* Cu$_{2}$CTe$_{3}$ (P3$_{1}$21): r²SCAN+rVV10 unit-cell volume (Z = 3) 454.3 Å³
* Cu$_{6}$Zn$_{3}$Al (P2$_{1}$/m): r²SCAN conventional cell volume 246.4 Å³, number of formula units Z 2
* Co$_{6}$Al$_{5}$Si (Cmmm): r²SCAN unit cell volume 268.8 Å³, number of atoms in the cell 24
* MgCdZnTe$_{3}$ (P3m1): MACE-MPA-0+D3(BJ) (machine-learned potential) unit cell volume 193.5 Å³, number of atoms in the cell 6, volume per atom 32.25 Å³
* CdFeO$_{2}$ (P4/mmm): PET-OMat-S (machine-learned potential) volume of the unit cell (4 atoms) 50.93 Å³
* Ca$_{2}$HgPb (Fm$\bar{3}$m): r²SCAN volume of the unit cell (16 atoms) 456.2 Å³
* W3Mo5 (Im-3m): GGA-PBEsol unit cell volume (16 atoms) 247.3 Å³
* ThTc$_{3}$C (Pm$\bar{3}$m): r²SCAN unit cell volume (Z = 1) 76.50 Å³
* Pr$_{5}$Th$_{3}$S$_{6}$ (R$\bar{3}$m): r²SCAN+rVV10 cell volume V (hexagonal axes, Z = 3) 1117 Å³
* RbAg$_{2}$Au$_{3}$ (Cmmm): r²SCAN cell volume 267.6 Å³, number of atoms in the cell 12
* alpha-ZrNI (Pmmn): r²SCAN+rVV10 volume of the conventional unit cell (Z = 2) 145.6 Å³
* TlPd$_{2}$Te$_{2}$ (I4/mmm): GGA-PBE volume of the conventional unit cell 260.7 Å³, number of atoms in the cell 10
* Ti$_{2}$InN (R3m): PET-OMAD-S (machine-learned potential) volume of the unit cell (hexagonal axes, Z = 3) 168.3 Å³
* ThCo$_{2}$Al$_{2}$ (I4/mmm): r²SCAN cell volume 172.2 Å³, number of atoms in the cell 10
* D022 Pd$_{3}$Ta (I4/mmm): GGA-PBE unit cell volume 124.4 Å³, number of atoms in the cell 8, volume per atom 15.55 Å³
* VW$_{3}$ (Fm$\bar{3}$m): PW91 volume of the unit cell 248.8 Å³, number of formula units Z 4, volume per atom 15.55 Å³
* sinoite (Si$_{2}$N$_{2}$O): PET-OMat-S+D3(BJ) (machine-learned potential) unit-cell volume 237.6 Å³, number of atoms in the cell 20
* VPt$_{2}$Al$_{4}$ (R$\bar{3}$m): r²SCAN conventional cell volume (hexagonal axes) 324.4 Å³, number of formula units Z 3
* Mn$_{3}$PtC (P$\bar{4}$m2): r²SCAN unit-cell volume (5 atoms) 62.73 Å³
* Ni2Cu (P-3m1): PET-OMat-S (machine-learned potential) cell volume V (Z = 1) 33.15 Å³, volume per atom 11.05 Å³
* CdHgTe$_{2}$ (P3m1): GGA-PBEsol volume of the unit cell 137.8 Å³, number of formula units Z 1
* Rh$_{16}$W$_{7}$TeO$_{48}$ (Fmmm): r²SCAN volume of the unit cell (Z = 4) 3108 Å³
* Ca$_{3}$N (P$\bar{3}$m1): GGA-PBEsol conventional cell volume (Z = 1) 107.6 Å³, volume per atom 26.89 Å³
* RbNaP$_{2}$O$_{6}$ (P1): r²SCAN volume of the unit cell (10 atoms) 149.9 Å³